Simulation summary

According to r2SCAN meta-GGA, the Pt2NiGe (010) surface [Fmmm, orthorhombic] (terminated by a half-occupied layer of Pt, with Ni beneath) has a tensile surface stress averaged over directions of 0.2 N/m.
At the r2SCAN meta-GGA level, the RuIr2 (01-11) surface [P-3m1, trigonal] (RuIr2-terminated, with RuIr2 beneath) shows a tensile surface stress averaged over directions of 4.0 N/m.
At the r2SCAN meta-GGA level, the YAuAl (100) surface [Pnma, orthorhombic] (Y-terminated, with Al beneath) shows a tensile surface stress averaged over directions of 0.5 N/m.
According to r2SCAN meta-GGA, the orthorhombic LaTiO3 (001) surface [Pnma, orthorhombic] (terminated by 2 O, with O beneath) has a tensile surface stress averaged over directions of 2.6 N/m.
At the r2SCAN meta-GGA level, the Sc6MoO12 (11-20) surface [R-3, rhombohedral] (Sc-terminated, with O, O, Sc and O beneath) shows a tensile surface stress averaged over directions of 0.3 N/m.
According to r2SCAN meta-GGA, the V4SiSb2 (100) surface [I4/mcm, tetragonal] (V-terminated, with Sb beneath) has a tensile surface stress averaged over directions of 1.2 N/m.
According to r²SCAN+rVV10, the PdTe2 (110) surface [Cmce, orthorhombic] (Te-terminated, with Pd beneath) has a tensile surface stress averaged over directions of 0.6 N/m.
According to r2SCAN meta-GGA, the CaMgAu (101) surface [Pnma, orthorhombic] (CaAu-terminated, with Ca beneath) has a tensile surface stress averaged over directions of 0.6 N/m.